Calculated properties

SrMgAsI (space group R-3m) was studied in r2SCAN+rVV10 shifted to the HSE06 gap, where its calculated offset of the absorption onset above the band gap equals 0.71 eV, its photon energy at which the direct absorption coefficient reaches 10 μm⁻¹ equals 3.59 eV, its coefficient of direct absorption for 589 nm light equals 0.00 per μm and its maximum theoretical PV efficiency for a 0.5-micrometer-thick absorber (direct absorption only) equals 2.5 %.
Within hybrid DFT (HSE06), fluorite-type PtAl2 (space group Fm-3m) is found to have a density of states within about 0.4 eV of the Fermi energy of 0.329 states/eV per atom.
A complex of a S vacancy and Al incorporated on the Zn sublattice (V_S–Al_Zn) in cubic zinc sulfide was studied in DFT (r2SCAN), where its pairing energy (Al_Zn• + V_S•• ⇌ (Al_Zn-V_S)•••, positive means attraction) equals -1.51 eV, its pairing energy (Al_Zn• + V_S× ⇌ (Al_Zn-V_S)•, positive means attraction) equals -0.25 eV and its pairing energy (Al_Zn• + V_S′′ ⇌ (Al_Zn-V_S)′, positive means attraction) equals 0.83 eV.
Within DFT (r2SCAN), NaBaFeH6 (space group F-43m) is found to have an electron band mass of 2.30 m0.
Cd2Ge2AsP3 (space group No. 5) was studied in r2SCAN+rVV10, where its bulk modulus equals 73 GPa.
Within DFT (r2SCAN), CaZn2As2 (space group P-3m1) is found to have a Frohlich constant for electrons of 0.438, an electron-polaron binding energy Eb of 13 meV, an electron polaron effective mass of 0.22 m0, a valence-band Fröhlich constant of 0.462, a polaron binding energy Ep (holes) of 14 meV and a h⁺ polaron eff. mass of 0.33 m0.
La2YSe3 (space group No. 164) was studied in r2SCAN+rVV10, where its calculated E_gap equals 0.00 eV.
IrPdO2 (space group No. 166) was studied in hybrid DFT (HSE06), where its density of states within about 0.2 eV of the Fermi energy equals 0.112 states/eV per atom, its GH equals 64.70 GPa, its E_Hill equals 176.4 GPa, its stiffness matrix element C11 equals 293.2 GPa, its stiffness matrix element C12 equals 137.5 GPa and its stiffness matrix element C13 equals 172.7 GPa.